First-principles data

Calculations on triclinic CoSeO₃·H₂O in P1̄ with r2SCAN+U yield a unit cell volume of 207.4 Å³ and a number of atoms in the cell of 16.
Calculations on NaBe4Sb3 in R-3m with r²SCAN yield a unit cell volume (hexagonal axes) of 488.2 Å³, a number of atoms in the cell of 24 and a volume per atom of 20.34 Å³.
With GGA-PBE, we obtain for tetragonal MoWCr₂N₂ in P4mm a unit cell volume of 64.54 Å³, a number of formula units Z of 1 and a volume per atom of 10.76 Å³.
Calculations on orthorhombic Cu₃BS₃ in Cmc2₁ with GGA-PBE yield a unit cell volume of 419.4 Å³ and a number of atoms in the cell of 28.